{"compound": "ScCuCr₃O₈", "space_group": "P6₃mc, hexagonal", "method": "PBE+U", "unit-cell volume [Å³]": 288.3, "number of atoms in the cell": 26}
{"compound": "RuCo₄Ga₃", "space_group": "P4/mmm, tetragonal", "method": "PBEsol", "unit cell volume (Z = 1) [Å³]": 92.28}
{"compound": "La₂FeO₄", "space_group": "I4/mmm, tetragonal", "method": "r²SCAN", "unit cell volume (Z = 2) [Å³]": 205.8}
{"compound": "CaZn₁₅S₁₆", "space_group": "P3m1, trigonal", "method": "r2SCANh", "volume of the unit cell [Å³]": 646.1, "number of formula units Z": 1}
{"compound": "ZnGeAsP", "space_group": "I212121", "method": "PBE+D3", "conventional cell volume [Å³]": 349.7, "number of formula units Z": 4, "volume per atom [Å³]": 21.86}
{"compound": "Ti3Co3GeSi2", "space_group": "P-6", "method": "SevenNet-0 (machine-learned potential)", "unit cell volume (9 atoms) [Å³]": 119.0, "volume per atom [Å³]": 13.22}
{"compound": "Mn₃Pt", "space_group": "P-4m2, tetragonal", "method": "PBEsol", "cell volume V [Å³]": 50.39, "number of formula units Z": 1}
{"compound": "Li2SrSnTeSe3", "space_group": "Cm", "method": "r²SCAN", "unit cell volume [Å³]": 438.1, "number of formula units Z": 2, "volume per atom [Å³]": 27.38}
{"compound": "A15 Cr₃Ir", "method": "PET-OMat-S (machine-learned potential)", "volume of the unit cell (8 atoms) [Å³]": 100.8, "volume per atom [Å³]": 12.59}
{"compound": "LaIrPtSi", "space_group": "Cmcm, orthorhombic", "method": "r²SCAN", "unit cell volume [Å³]": 311.0, "number of atoms in the cell": 16}
{"compound": "HfTiN2", "space_group": "R-3m", "method": "PBEsol", "remark": "doubtful: it relaxed to a cell whose proportions differ from the given one's by over 8%", "cell volume V (hexagonal axes) [Å³]": 124.8, "number of formula units Z": 3, "volume per atom [Å³]": 10.40}
{"compound": "RbCu3S2", "space_group": "C2/m", "method": "HSE06", "conventional cell volume (24 atoms) [Å³]": 460.9}
{"compound": "W₃Mo₂Ni", "space_group": "Amm2, orthorhombic", "method": "PET-OMat-S (machine-learned potential)", "unit cell volume (Z = 2) [Å³]": 182.7, "volume per atom [Å³]": 15.22}
{"compound": "Hf2WNi", "space_group": "P4/mmm", "method": "r²SCAN", "volume of the conventional unit cell [Å³]": 68.52, "number of formula units Z": 1}
{"compound": "MoIrAl", "space_group": "Imma, orthorhombic", "method": "r²SCAN", "unit cell volume [Å³]": 175.8, "number of formula units Z": 4, "volume per atom [Å³]": 14.65}
{"compound": "ordered PbGe₀.₅Si₀.₅O₄", "space_group": "Pmmm, orthorhombic", "method": "MACE-MPA-0 (machine-learned potential)", "volume of the conventional unit cell (12 atoms) [Å³]": 143.8, "volume per atom [Å³]": 11.98}
{"compound": "tin dioxide (SnO₂)", "space_group": "P6₄22, hexagonal", "method": "PBE", "cell volume V (9 atoms) [Å³]": 209.3, "volume per atom [Å³]": 23.26}
{"compound": "MgLaY", "space_group": "I4mm", "method": "HSE12", "unit cell volume [Å³]": 766.7, "number of formula units Z": 8, "volume per atom [Å³]": 31.95}
{"compound": "Hf₄MoAs₃", "space_group": "I4/mcm, tetragonal", "method": "r²SCAN", "volume of the unit cell (32 atoms) [Å³]": 563.8}
{"compound": "Fe2Pd6Al", "space_group": "Fmmm", "method": "r²SCAN", "cell volume [Å³]": 516.6, "number of atoms in the cell": 36, "volume per atom [Å³]": 14.35}
{"compound": "Ta₂IrAl₃", "space_group": "P6₃/mmc, hexagonal", "method": "r2SCAN-L", "conventional cell volume (12 atoms) [Å³]": 183.2, "volume per atom [Å³]": 15.27}
{"compound": "Ba₂TcO₄", "space_group": "I4/mmm, tetragonal", "method": "HSE06", "volume of the conventional unit cell [Å³]": 215.5, "number of atoms in the cell": 14}
{"compound": "TiHfTaSe6", "space_group": "P3m1", "method": "vdW-DF3-opt2", "cell volume V [Å³]": 202.3, "number of formula units Z": 1}
{"compound": "NaNdO₂", "space_group": "I4₁/amd, tetragonal", "method": "PBEsol", "unit cell volume (Z = 4) [Å³]": 235.2}
{"compound": "NaBe(CO3)(OH)", "space_group": "P21", "method": "r2SCAN+rVV10", "volume of the conventional unit cell (16 atoms) [Å³]": 151.4, "volume per atom [Å³]": 9.460}
{"compound": "Co2FeCl7", "space_group": "C2/m", "method": "r2SCAN+U", "cell volume (40 atoms) [Å³]": 926.0, "volume per atom [Å³]": 23.15}
{"compound": "RbNaMgO₂", "space_group": "C2/c, monoclinic", "method": "r²SCAN", "unit cell volume [Å³]": 316.3, "number of formula units Z": 4}
{"compound": "AgBiCl₄", "space_group": "C2/m, monoclinic", "method": "PBE+D3(BJ)", "unit cell volume (Z = 2) [Å³]": 331.0, "volume per atom [Å³]": 27.58}
{"compound": "TiVMoN₃", "space_group": "P-6, hexagonal", "method": "r²SCAN", "volume of the unit cell (6 atoms) [Å³]": 59.64}
{"compound": "SnSi₆C₃Ge₄", "space_group": "R3m, rhombohedral", "method": "PET-MAD-S 1.6 (machine-learned potential)", "unit cell volume (hexagonal axes, Z = 3) [Å³]": 717.9}
{"compound": "tantalum arsenide (TaAs)", "space_group": "I4₁md, tetragonal", "method": "PBEsol", "volume of the unit cell [Å³]": 136.6, "number of atoms in the cell": 8}
{"compound": "LaMgGa", "space_group": "P-62m, hexagonal", "method": "PBEsol", "cell volume [Å³]": 222.0, "number of atoms in the cell": 9}